{"compound": "Li1 O6 Pb2 Sc1", "space_group": "R3, rhombohedral", "system": "In_Pb (site 1 of 2), x_In = 7.14%", "method": "PBE0", "net spin moment of the cell [μB]": 1, "largest spin moment on one atom [μB]": 0.235}
{"compound": "Cd2 Se3 Te1 Zn2", "space_group": "C2, monoclinic", "system": "(11-1) face, top layer CdSe, then ZnSe, from the bulk band edges", "method": "HSE06 hybrid DFT", "surface ionization energy [eV]": 6.01}
{"compound": "Al1 Ir1 Rh1 Ti1", "space_group": "I-4m2, tetragonal", "method": "r2SCAN+SOC", "density of states within about 0.2 eV of the Fermi level [states/eV per atom]": 0.258, "mean Fermi velocity [10⁵ m/s]": 6.369}
{"compound": "Cl6 Mn1 Na2 Tl1", "space_group": "R3, rhombohedral", "method": "r2SCAN+U+rVV10", "distance to the next valence band of its spin [eV]": 0.27}